Computed values

cubic Pt-Cu compound PtCu (Pm-3m); EAM (force field); unit-cell volume: 24.92 Å³; number of atoms in the cell: 2
trigonal Mg-Co-Zn-Sn compound MgCo2Zn3Sn2 (P3m1); DFT-PBEsol; volume of the conventional unit cell: 126.8 Å³; number of formula units Z: 1